Task: estimate the r²SCAN result for C5O15Pb4Sn in P1.
Answer: mean atomic volume 13.2 Å^3/atom

Q: What does r²SCAN give for As4Ca2Fe3 in P2/c?
A: The mean atomic volume is 19.1 Å^3/atom.